Compound & Symmetry & Functional & Mean atomic volume [Å3/atom] \\
\hline
Zr$_2$TiS$_2$Se$_4$ & P3m1 & rVV10 & 23.9 \\
Na$_2$BaOTe & P4/mmm & r2SCAN+rVV10 & 24.7 \\